formula, symmetry, functional, "abs. cross section per particle volume (small sphere in water, 400–700 nm) [μm²/μm³]", "abs. cross section per particle volume (small sphere in water, 700–1350 nm) [μm²/μm³]"
La3RhGa3Sn2, P-62m, r2SCAN, 12, 4.4
Sc3RhGa5, Amm2, r2SCAN, 13, 4.3
Y2Zn6Ge3, P-62m, r2SCAN, 7.9, 2.1
HfTaMnRu, P4mm, r2SCAN, 7.2, 3.5